Simulation summary

compound, space group, functional, result
MgMnCr₂Se₆, R3, r²SCAN, ⟨q_Bader⟩(Mg) 1.67 e; ⟨q_Bader⟩(Mn) 1.19 e; ⟨q_Bader⟩(Cr) 1.26 e; ⟨q_Bader⟩(Se) -0.90 e
Mn₄GaSnC₂, P-6m2, r²SCAN, ⟨q_Bader⟩(Mn) 0.86 e; ⟨q_Bader⟩(Ga) -0.30 e; ⟨q_Bader⟩(Sn) -0.33 e; ⟨q_Bader⟩(C) -1.41 e
CaPd₇Au₄, P-1, r²SCAN, ⟨q_Bader⟩(Ca) 1.33 e; ⟨q_Bader⟩(Pd) -0.10 e; ⟨q_Bader⟩(Au) -0.16 e
TiTa, P4/nmm, r²SCAN, ⟨q_Bader⟩(Ti) 0.67 e; ⟨q_Bader⟩(Ta) -0.67 e
Sr₅Zn₂Al, I4/mcm, r²SCAN, ⟨q_Bader⟩(Sr) 1.18 e; ⟨q_Bader⟩(Zn) -1.51 e; ⟨q_Bader⟩(Al) -2.87 e
Y₁₆Mg₃Ni₄Al, R3m, r²SCAN, ⟨q_Bader⟩(Y) 0.97 e; ⟨q_Bader⟩(Mg) -0.63 e; ⟨q_Bader⟩(Ni) -2.53 e; ⟨q_Bader⟩(Al) -3.10 e
K₃LuAs₂, Ibam, r2SCAN+rVV10, ⟨q_Bader⟩(K) 0.75 e; ⟨q_Bader⟩(Lu) 1.63 e; ⟨q_Bader⟩(As) -1.94 e
LaIn, Pmma, r²SCAN, ⟨q_Bader⟩(La) 1.13 e; ⟨q_Bader⟩(In) -1.13 e
FeU₂S₅, C2/c, r²SCAN, ⟨q_Bader⟩(Fe) 1.13 e; ⟨q_Bader⟩(U) 2.14 e; ⟨q_Bader⟩(S) -1.08 e
η-carbide Mo₆Fe₆C, -, r²SCAN, ⟨q_Bader⟩(Mo) 0.44 e; ⟨q_Bader⟩(Fe) -0.18 e; ⟨q_Bader⟩(C) -1.58 e
CdB₁₂H₁₂, Cc, r2SCAN+rVV10, ⟨q_Bader⟩(Cd) 1.23 e; ⟨q_Bader⟩(B) 0.51 e; ⟨q_Bader⟩(H) -0.61 e
Li2USeS2, C2/m, r²SCAN, ⟨q_Bader⟩(Li) 0.91 e; ⟨q_Bader⟩(U) 2.04 e; ⟨q_Bader⟩(Se) -1.26 e; ⟨q_Bader⟩(S) -1.30 e
C₁₉H₂₄N₄O₃, P1, r2SCAN+rVV10, ⟨q_Bader⟩(C) 0.37 e; ⟨q_Bader⟩(H) 0.08 e; ⟨q_Bader⟩(O) -1.23 e; ⟨q_Bader⟩(N) -1.30 e
Ba2DyCu3O7, Pmmm, r²SCAN, ⟨q_Bader⟩(Ba) 1.55 e; ⟨q_Bader⟩(Dy) 2.20 e; ⟨q_Bader⟩(Cu) 1.11 e; ⟨q_Bader⟩(O) -1.24 e
Ba₅Bi₂O₂, C2/m, r2SCAN+rVV10, ⟨q_Bader⟩(Ba) 1.31 e; ⟨q_Bader⟩(Bi) -1.80 e; ⟨q_Bader⟩(O) -1.47 e
C₄H₃N₃O₄Zn, Pca2₁, r2SCAN+rVV10, ⟨q_Bader⟩(Zn) 1.35 e; ⟨q_Bader⟩(C) 1.03 e; ⟨q_Bader⟩(O) -0.88 e; ⟨q_Bader⟩(N) -0.78 e; ⟨q_Bader⟩(H) 0.13 e
CaCd₂TeO₆, P2₁/c, r²SCAN, ⟨q_Bader⟩(Ca) 1.61 e; ⟨q_Bader⟩(Cd) 1.33 e; ⟨q_Bader⟩(Te) 3.43 e; ⟨q_Bader⟩(O) -1.28 e
MnCu₆Ge₂, C2/m, r²SCAN, ⟨q_Bader⟩(Mn) 0.68 e; ⟨q_Bader⟩(Cu) -0.04 e; ⟨q_Bader⟩(Ge) -0.22 e
Mg2InN, Cmcm, r²SCAN, ⟨q_Bader⟩(Mg) 1.64 e; ⟨q_Bader⟩(In) -0.78 e; ⟨q_Bader⟩(N) -2.50 e
Pt₃SnBi₅, P2/m, r2SCAN+rVV10, ⟨q_Bader⟩(Pt) -0.92 e; ⟨q_Bader⟩(Sn) 0.66 e; ⟨q_Bader⟩(Bi) 0.42 e
ZrAuB, Cmcm, r²SCAN, ⟨q_Bader⟩(Zr) 1.69 e; ⟨q_Bader⟩(Au) -0.73 e; ⟨q_Bader⟩(B) -0.96 e
Cu4AgAu, F-43m, r²SCAN, ⟨q_Bader⟩(Cu) 0.07 e; ⟨q_Bader⟩(Ag) 0.12 e; ⟨q_Bader⟩(Au) -0.38 e
PtGaCrO₆, P4₂nm, r²SCAN, ⟨q_Bader⟩(Pt) 1.84 e; ⟨q_Bader⟩(Ga) 2.05 e; ⟨q_Bader⟩(Cr) 2.14 e; ⟨q_Bader⟩(O) -1.00 e
PbZrO3, P21/c, r²SCAN, ⟨q_Bader⟩(Pb) 1.35 e; ⟨q_Bader⟩(Zr) 2.66 e; ⟨q_Bader⟩(O) -1.34 e